Within DFT (r2SCAN), Hf3VRu2 (P4/mmm) is found to have a per-atom electron population of the occupied Hf(5d) states of 2.9, a band center ε_5d − EF of occupied Hf states of -2.71 eV, a per-atom electron population of the occupied V(3d) states of 3.8, a band center ε_3d − EF of occupied V states of -1.84 eV, a per-atom electron population of the occupied Ru(4d) states of 7.4 and a band center ε_4d − EF of occupied Ru states of -2.90 eV.

SrZrN2 (R-3m) was studied in hybrid DFT (HSE06), where its E_f equals -1.40 eV per atom.

Within DFT (r2SCAN), a (112)-oriented surface of Sr3LaFe2Ta2O12 (P1) is found to have an E_surf of 1.20 J m⁻².

Within hybrid DFT (HSE06), a substitutional Ba impurity at the La site (Ba_La) in LaPdSi (P213) (25% Ba doping) (remark: doubtful: the average over energy may be far from the value at the Fermi level itself, and can even change the other way) is found to have a density of states within about 0.4 eV of the Fermi energy of 0.431 states/eV per atom.

CaAg4Bi (F-43m) was studied in DFT (r2SCAN), where its C11 equals 97.0 GPa, its C12 equals 58.9 GPa and its C44 equals 28.0 GPa.

Within DFT (r2SCAN), a-Ta60Si20N20 (remark: a learned potential made the glass; some cells are partly ordered) is found to have a density d of 13.0 g/cm3.

Within r2SCAN + SOC, C16H14O10 (P-1) is found to have a spin-splitting energy ΔE (VB) of 0.00 meV, a spin-splitting parameter α of the valence band of 0.00 eV Å, a conduction-band spin splitting of 0.00 meV and a spin-splitting coefficient α for conduction electrons of 0.00 eV Å.

rhombohedral YOF (R-3m) (at 600 K) was studied in DFT (r2SCAN), where its κph ∥ a equals 4.2 W m⁻¹ K⁻¹, its lattice thermal conductivity along the b axis equals 4.2 W m⁻¹ K⁻¹ and its lattice part of the thermal conductivity along c equals 3.0 W m⁻¹ K⁻¹.